Calculated properties

With r2SCAN, we obtain for tetragonal strontium lanthanum tantalum nitride SrLa₂Ta₂N₆ (space group #139) a unit cell volume (Z = 2) of 338.8 Å³. Calculations on tetragonal CuAuZnGeSe₄ (space group #82) with HSE06 yield a unit cell volume (Z = 2) of 374.4 Å³. With PBEsol, we obtain for monoclinic Na₂In₂S₃Te (space group #5) a cell volume of 454.0 Å³ and a number of formula units Z of 2. Calculations on ZrPt6Si4 (space group P-6m2) with r2SCAN yield a cell volume V of 168.0 Å³, a number of formula units Z of 1 and a volume per atom of 15.28 Å³. Calculations on rhombohedral cesium indium fluoride Cs₃InF₄ (space group #160) with LDA yield a conventional cell volume (hexagonal axes, 24 atoms) of 569.2 Å³ and a volume per atom of 23.72 Å³. Calculations on monoclinic yttrium scandium aluminum nitride YScAlN₃ (space group #12) with PET-MAD-S 1.6 (machine-learned potential) yield a cell volume V (24 atoms) of 277.8 Å³ and a volume per atom of 11.57 Å³. Calculations on RhNiSb (space group P4/nmm) with HSEsol yield a unit-cell volume of 87.65 Å³ and a number of atoms in the cell of 6. Calculations on orthorhombic zirconium technetium silicide ZrTc₂Si (space group #63) with r2SCAN yield a unit cell volume (16 atoms) of 249.8 Å³. Calculations on rhombohedral Ba₃₁YO₃₁N (space group #160) with r2SCAN0 yield a unit cell volume (hexagonal axes, Z = 3) of 3999 Å³. With r2SCAN, we obtain for rhombohedral lithium magnesium aluminum silicide Li₅MgAlSi (space group #160) a unit cell volume (hexagonal axes) of 395.8 Å³ and a number of atoms in the cell of 24. With r2SCAN, we obtain for Sc2AgSn4 (space group I4/mmm) a unit-cell volume (Z = 2) of 334.9 Å³. Calculations on tetragonal CdGa₂P₄H₄ (space group #82) with HSE06 yield a cell volume (22 atoms) of 393.1 Å³ and a volume per atom of 17.87 Å³. Calculations on cubic CaPb₂TeO₆ (space group #225) with PBE yield a unit cell volume of 584.4 Å³, a number of formula units Z of 4 and a volume per atom of 14.61 Å³. Calculations on monoclinic silver gold sulfide AgAuS₂ (space group #12) with r2SCAN yield a unit cell volume of 168.9 Å³ and a number of atoms in the cell of 8. With r2SCAN, we obtain for tetragonal magnesium cadmium mercury sulfide MgCdHgS₃ (space group #115) a unit cell volume (Z = 2) of 295.7 Å³. Calculations on orthorhombic gallium chromium oxide Ga₃CrO₆ (space group #38) with r2SCAN+U yield a cell volume V (Z = 8) of 840.0 Å³ and a volume per atom of 10.50 Å³. Calculations on Pd5InSe (space group P4/mmm) with PET-MAD-S 1.6 (machine-learned potential) yield a volume of the unit cell of 116.0 Å³, a number of atoms in the cell of 7 and a volume per atom of 16.57 Å³. With PET-OMat-S (machine-learned potential), we obtain for monoclinic rubidium sodium silver selenide RbNaAg₂Se₂ (space group #12) a unit-cell volume of 436.3 Å³, a number of formula units Z of 2 and a volume per atom of 36.36 Å³. Calculations on ZnAsP (space group I212121) with PBEsol yield a volume of the unit cell (Z = 4) of 232.3 Å³. With HSEsol, we obtain for HfNTe (space group C2/c) a volume of the unit cell (Z = 8) of 498.0 Å³. Calculations on LiMoOsIn (space group F-43m) with HSE06 yield a volume of the unit cell of 240.3 Å³, a number of atoms in the cell of 16 and a volume per atom of 15.02 Å³. Calculations on monoclinic cesium sodium molybdenum fluoride CsNa₂MoF₆ (space group #14) with r2SCAN+U yield a unit cell volume (20 atoms) of 339.2 Å³ and a volume per atom of 16.96 Å³. Calculations on half-Heusler LiAuSb with r2SCAN yield a volume of the conventional unit cell of 253.2 Å³, a number of formula units Z of 4 and a volume per atom of 21.10 Å³. Calculations on rhombohedral GeSb₂Se₂Te₂ (space group #166) with PBEsol yield a volume of the unit cell (hexagonal axes, Z = 3) of 552.7 Å³.